DFT results

According to r2SCAN+U+rVV10, RbMnAuCl6 in C2, monoclinic has an effective density of valence states at 300 K of 1.4e+21 per cm³, a distance to the next valence band of its spin of 0.06 eV and a distance to the valence top of the other spin of 0.36 eV.
At the r2SCAN+U level, perovskite NaWO3 shows a states at the Fermi level per eV per atom of its element (W 5d) of 0.64 and a states at the Fermi level per eV per atom of its element (O 2p) of 0.065.
According to HSE06, zinc tellurite in Pnma, orthorhombic has a calculated least direct gap of 4.63 eV, a calculated band gap with spin-orbit coupling of 4.60 eV and a calculated least direct gap with spin-orbit coupling of 4.60 eV.
At the r²SCAN level, V4Zn5 in I4/mmm shows a density of 7.13 g/cm³, an energy above competing phases of 17 meV/atom, a cohesive energy of 2.98 eV/atom and a states at Fermi level of 0.55 per eV per atom.
According to r²SCAN, La5RhIr2 in Cmcm, orthorhombic has a states at the Fermi level per eV per atom of its element (La 5d) of 0.67, a states at the Fermi level per eV per atom of its element (La 4f) of 0.051, a states at the Fermi level per eV per atom of its element (Rh 4d) of 0.12 and a states at the Fermi level per eV per atom of its element (Ir 5d) of 0.093.
According to r2SCAN+rVV10, BaYb2Sb2 in P-3m1, trigonal has a states at the Fermi level of 0.90 per eV per atom.
According to r2SCAN + SOC, AgVF6 in C2/m, monoclinic (remark: The undoped crystal's own electrons and holes change the coefficient by 10 μV/K or more up to 10¹⁹ per cm³ at 900 K, and the second set's often at heavier doping and lower temperature too. Those values hang on the gap, and on giving electrons and holes the same relaxation time. r2SCAN usually makes a gap too narrow. HSE06 gives these bands a gap of 2.10 eV) has a undoped Seebeck coefficient with scattering by density of states (600 K) of 800 μV/K and a undoped Seebeck coefficient with scattering by density of states (900 K) of 553 μV/K.
At the r2SCAN+rVV10 level, MgSb4Te7 in P-3m1, trigonal shows a mean electron effective mass of 0.50 electron masses.
According to GGA-PBEsol, CaIn2Ge2 in C2/m, monoclinic has a calculated band gap of 0.00 eV.
At the r2SCAN+rVV10 level, WMoTeSe3 in P-6m2, hexagonal shows a gap slope with pressure of 17.9 meV/GPa, a calculated gap slope with log volume of -0.68 eV, a calculated least direct gap slope with log volume of -1.87 eV and a hydrostatic bulk modulus of 38.0 GPa.
At the r²SCAN level, dizirconium carbide in R-3m, rhombohedral shows a mean Bader basin volume (Zr) of 18.4 Å³ and a mean Bader basin volume (C) of 15.3 Å³.
At the r²SCAN level, Ta3Al2Si4 in Fddd, orthorhombic shows a bulk modulus of 179 GPa.
According to r2SCAN+rVV10, Cs2GdScSe4 in P-3m1, trigonal has an electrons per atom (filled shells, Se 4p) of 4.9 and a band centre from the valence band top (filled shells, Se 4p) of -1.57 eV.
According to SG4, ScMo2Al4 in I4/mmm, tetragonal (remark: doubtful: it includes the strain energy of another functional's geometry) has a formation energy of -0.36 eV per atom.
At the r2SCAN+D3(BJ) level, HfSnS4 in C2/m, monoclinic shows an onset of strong absorption (10 per μm) of 2.169 eV, a reflectance at 589 nm of 29.44 %, a refractive index at 589 nm of 3.317, an extinction coefficient at 589 nm of 0.410, a refractive index at 193 nm of 2.763 and an extinction coefficient at 193 nm of 2.045.
At the GGA-PBEsol level, Sr2BN2I in R-3m shows a lowest optical phonon at the zone centre (negative if imaginary) of 50.69 cm⁻¹, a mean lattice thermal conductivity at 300 K of 4.112 W/(m K), a lattice thermal conductivity across the c axis at 300 K of 5.122 W/(m K), a lattice thermal conductivity along the c axis at 300 K of 2.090 W/(m K), a mean lattice thermal conductivity at 300 K with a single isotope of each element of 4.130 W/(m K) and a mean electronic relative permittivity of 4.036.
According to r2SCAN with HSE06 band edges, H_i in SrMgSi in Pnma, orthorhombic (remark: further charges may be stable) has a transition level above valence band (+1/-1) of 0.10 eV and a transition level below conduction band (+1/-1) of 0.26 eV.
According to HSE06, F_S in CdBeS2 in Pna21, orthorhombic (crystallographic site 4a located at 0.05, 0.6, 0.66) (remark: further charges may be stable) has a transition level above valence band (+1/-1) of 2.40 eV and a transition level below conduction band (+1/-1) of 1.19 eV.
At the r2SCAN+rVV10 level, CsCuTiTe3 in Cmcm shows a density of 5.75 g/cm³, an energy above competing phases of 40 meV/atom, a cohesive energy of 3.71 eV/atom and a states at Fermi level of 0.10 per eV per atom.
According to r²SCAN, SrAu2Si2 in P4/nmm, tetragonal has an absorption of a small sphere in water (400 to 700 nm) of 22 μm²/μm³ and an absorption of a small sphere in water (700 to 1350 nm) of 6.7 μm²/μm³.
According to phonons at Γ and the response to a field (r2SCAN), K2AuP in Cmcm has a static permittivity, as AMSET was given it of 12.0 and a polar phonon's effective energy of 18 meV.
According to r²SCAN, Nb3Si in I-4, tetragonal has a rms displacement along one axis at 298 K (Nb) of 0.069 Å and a rms displacement along one axis at 298 K (Si) of 0.073 Å.
According to r²SCAN, Y8Si5As in I-4, tetragonal has an interband ε2 (0.5 eV) of 17, an interband ε2 (0.75 eV) of 18, an interband ε2 (1 eV) of 20, an interband ε2 (1.25 eV) of 28, an interband ε2 (1.5 eV) of 21 and an interband ε2 (2 eV) of 15.
At the optB86b-vdW level, (NO2)8PaSb7F48 in Immm, orthorhombic shows a net magnetic moment of 0.00 μB per atom.